According to r²SCAN, Al₂ScLaO₆ (space group I-42m, tetragonal) has a cell volume V (Z = 2) of 203.5 Å³. At the r²SCAN level, Zr₂CN (space group C2/m, monoclinic) shows a unit cell volume (Z = 4) of 201.1 Å³.